With r2SCAN meta-GGA, we obtain for GaMn<sub>3</sub>Sn<sub>4</sub>Zr<sub>3</sub> (P6<sub>3</sub>/mmc, no. 194) (remark: the magnetic order is undecided) a magnetic moment per atom of 0.93 μB per atom.
Calculations on GeSi<sub>3</sub> (R-3m, no. 166) with r²SCAN+rVV10 yield a magnetic moment per atom of 0.00 μB per atom.
Calculations on CoMn<sub>2</sub>Si<sub>3</sub> (Cmmm, no. 65) (uniaxial [100] strain of +4.5%, laterally clamped) with r2SCAN meta-GGA yield a magnetic moment per atom of 0.00 μB per atom.
With r2SCAN meta-GGA, we obtain for As<sub>8</sub>Mn<sub>7</sub>Ni<sub>8</sub>Ti (F-43m, no. 216) a magnetic moment per atom of 1.21 μB per atom.
Calculations on hexagonal Cs<sub>2</sub>F<sub>6</sub>FeNa (R-3m, no. 166) with r²SCAN+U yield a magnetic moment per atom of 0.00 μB per atom.
Calculations on NpSn<sub>3</sub> (P4/mmm, no. 123) (+1% (100) biaxial strain) with r2SCAN meta-GGA yield a magnetic moment per atom of 0.00 μB per atom.
With HSE06 hybrid DFT, we obtain for MnNi<sub>2</sub>O<sub>6</sub>Ta (R3, no. 146) a magnetic moment per atom of 0.40 μB per atom.
With r²SCAN+U, we obtain for Ni<sub>16</sub>O<sub>48</sub>Sr<sub>15</sub>Zr (P1, no. 1) (remark: the magnetic order is undecided) a magnetic moment per atom of 0.00 μB per atom.